Compound  Space group  System  Theory  Remark  Result
Co2MnGe  Fm-3m  at 600 K  r²SCAN  -  median MFP of heat-carrying phonons 12 nm; thermal-conductivity-weighted median phonon group velocity 2.8 km s⁻¹; median lifetime of the phonons responsible for heat conduction 4.2 ps
LaGa3(BO3)4  R32  -  r²SCAN  without LO-TO splitting  highest optical phonon frequency at Γ 1345 1/cm
BaPt₂P  I4₁/amd  -  r²SCAN+rVV10  -  computed band gap Eg 0.00 eV
TlCuZrF₇  Cmcm  -  r²SCAN+U  -  cell volume per atom 14.7 Å^3/atom